Computed values

Q: What does DFT (r2SCAN) give for Y4Ir2InGe4 (C2/m)?
A: The mean Y Bader volume is 15.8 Å3, the mean Ir Bader volume is 23.5 Å3, the mean In Bader volume is 29.1 Å3 and the mean Ge Bader volume is 21.5 Å3.

Task: estimate the DFT (r2SCAN) result for CaCu5-type ThFe5.
Answer: mean Th Bader volume 21.6 Å3 and mean Fe Bader volume 14.0 Å3

Q: What does DFT (r2SCAN) give for MgAg5 (P-62m, hexagonal)?
A: The mean Mg Bader volume is 6.2 Å3 and the mean Ag Bader volume is 19.7 Å3.

Task: estimate the DFT (r2SCAN) result for Sc6Rh2Sn (Immm, orthorhombic).
Answer: mean Sc Bader volume 14.9 Å3, mean Rh Bader volume 30.9 Å3 and mean Sn Bader volume 40.7 Å3

Task: estimate the DFT (r2SCAN) result for V15Ru (Pm-3m, cubic).
Answer: mean V Bader volume 12.8 Å3 and mean Ru Bader volume 20.2 Å3

Task: estimate the r2SCAN+U result for Ca3YTi4O12 (Pm, monoclinic).
Answer: mean Ca Bader volume 11.3 Å3, mean Y Bader volume 12.1 Å3, mean Ti Bader volume 6.9 Å3 and mean O Bader volume 12.6 Å3

Task: estimate the r2SCAN+U result for FrFeF3 (C2/m).
Answer: mean Fr Bader volume 35.7 Å3, mean Fe Bader volume 9.7 Å3 and mean F Bader volume 14.6 Å3

Task: estimate the r2SCAN+rVV10 result for Cs3InP2 (P-1, triclinic).
Answer: mean Cs Bader volume 39.7 Å3, mean In Bader volume 24.3 Å3 and mean P Bader volume 40.8 Å3

Q: What does DFT (r2SCAN) give for BaMg2In3 (P63/mmc, hexagonal)?
A: The mean Ba Bader volume is 31.4 Å3, the mean Mg Bader volume is 10.8 Å3 and the mean In Bader volume is 40.8 Å3.

Task: estimate the DFT (r2SCAN) result for PdPt2Ge4 (C2/m, monoclinic).
Answer: mean Pd Bader volume 17.6 Å3, mean Pt Bader volume 20.2 Å3 and mean Ge Bader volume 15.8 Å3

Q: What does DFT (r2SCAN) give for TaRh2Zn (I4/mmm, tetragonal)?
A: The mean Ta Bader volume is 12.8 Å3, the mean Rh Bader volume is 17.2 Å3 and the mean Zn Bader volume is 11.2 Å3.

Q: What does DFT (r2SCAN) give for MnAu4Zn (C2/m)?
A: The mean Mn Bader volume is 10.7 Å3, the mean Au Bader volume is 19.3 Å3 and the mean Zn Bader volume is 11.3 Å3.

Q: What does DFT (r2SCAN) give for Rb2KOsO4 (I4/mmm)?
A: The mean Rb Bader volume is 24.4 Å3, the mean K Bader volume is 20.2 Å3, the mean Os Bader volume is 20.7 Å3 and the mean O Bader volume is 16.2 Å3.

Task: estimate the DFT (r2SCAN) result for YMg5Pd2 (Immm).
Answer: mean Y Bader volume 18.9 Å3, mean Mg Bader volume 10.6 Å3 and mean Pd Bader volume 48.3 Å3

Q: What does r2SCAN+rVV10 give for K2Ag2PaSe4 (C2/m, monoclinic)?
A: The mean K Bader volume is 21.4 Å3, the mean Ag Bader volume is 20.1 Å3, the mean Pa Bader volume is 21.2 Å3 and the mean Se Bader volume is 34.0 Å3.

Q: What does r2SCAN+rVV10 give for C17H19N (P-1, triclinic)?
A: The mean C Bader volume is 10.2 Å3, the mean H Bader volume is 6.6 Å3 and the mean N Bader volume is 13.1 Å3.

Task: estimate the r2SCAN+rVV10 result for C24H22Cl2CoN6O2 (P-1, triclinic).
Answer: mean Co Bader volume 10.0 Å3, mean C Bader volume 9.8 Å3, mean O Bader volume 18.5 Å3, mean N Bader volume 13.3 Å3, mean H Bader volume 5.7 Å3 and mean Cl Bader volume 29.0 Å3

Task: estimate the r2SCAN+rVV10 result for Rb3PaPu2S6 (C2/m, monoclinic).
Answer: mean Rb Bader volume 27.7 Å3, mean Pa Bader volume 20.8 Å3, mean Pu Bader volume 21.8 Å3 and mean S Bader volume 32.2 Å3

Q: What does DFT (r2SCAN) give for Heusler Ni2ZrIn (Fm-3m)?
A: The mean Ni Bader volume is 15.2 Å3, the mean Zr Bader volume is 13.6 Å3 and the mean In Bader volume is 17.6 Å3.

Q: What does r2SCAN+rVV10 give for Cs2SrBrCl3 (Immm)?
A: The mean Cs Bader volume is 41.8 Å3, the mean Sr Bader volume is 17.8 Å3, the mean Br Bader volume is 40.5 Å3 and the mean Cl Bader volume is 39.9 Å3.

Task: estimate the r2SCAN+rVV10 result for MnZn4Po5 (I-4).
Answer: mean Mn Bader volume 18.9 Å3, mean Zn Bader volume 18.8 Å3 and mean Po Bader volume 44.5 Å3

Task: estimate the DFT (r2SCAN) result for MgRu2Ge (Cmcm, orthorhombic).
Answer: mean Mg Bader volume 5.3 Å3, mean Ru Bader volume 19.9 Å3 and mean Ge Bader volume 13.9 Å3

Task: estimate the r2SCAN+rVV10 result for Ag2SbTe5 (P-1, triclinic).
Answer: mean Ag Bader volume 23.4 Å3, mean Sb Bader volume 26.4 Å3 and mean Te Bader volume 31.6 Å3

Q: What does r2SCAN+rVV10 give for La6Bi3Sb2Te (C2/m)?
A: The mean La Bader volume is 24.9 Å3, the mean Bi Bader volume is 46.6 Å3, the mean Sb Bader volume is 45.6 Å3 and the mean Te Bader volume is 44.3 Å3.

Task: estimate the DFT (r2SCAN) result for La8Ge5P (I-4).
Answer: mean La Bader volume 24.8 Å3, mean Ge Bader volume 35.2 Å3 and mean P Bader volume 32.7 Å3

Task: estimate the DFT (r2SCAN) result for Gd3AsS5Cl2 (Cc, monoclinic).
Answer: mean Gd Bader volume 16.5 Å3, mean As Bader volume 17.2 Å3, mean S Bader volume 25.7 Å3 and mean Cl Bader volume 27.4 Å3

Q: What does DFT (r2SCAN) give for Ba6Sn2P (P21/c, monoclinic)?
A: The mean Ba Bader volume is 37.9 Å3, the mean Sn Bader volume is 73.1 Å3 and the mean P Bader volume is 40.0 Å3.

Task: estimate the DFT (r2SCAN) result for Sc5MgAl4 (P4/mmm, tetragonal).
Answer: mean Sc Bader volume 13.5 Å3, mean Mg Bader volume 15.9 Å3 and mean Al Bader volume 27.6 Å3

Task: estimate the DFT (r2SCAN) result for TiTaV4 (F-43m, cubic).
Answer: mean Ti Bader volume 11.2 Å3, mean Ta Bader volume 20.1 Å3 and mean V Bader volume 14.4 Å3

Q: What does r2SCAN+U+rVV10 give for Sr2NiBr6 (P21/c)?
A: The mean Sr Bader volume is 19.0 Å3, the mean Ni Bader volume is 11.2 Å3 and the mean Br Bader volume is 34.4 Å3.

Q: What does DFT (r2SCAN) give for Ni5Al2Ge (I4/mmm, tetragonal)?
A: The mean Ni Bader volume is 13.5 Å3, the mean Al Bader volume is 5.3 Å3 and the mean Ge Bader volume is 13.1 Å3.

Q: What does DFT (r2SCAN) give for Ba2Pd4Ge3Sb (P-4m2)?
A: The mean Ba Bader volume is 24.7 Å3, the mean Pd Bader volume is 21.7 Å3, the mean Ge Bader volume is 19.8 Å3 and the mean Sb Bader volume is 24.2 Å3.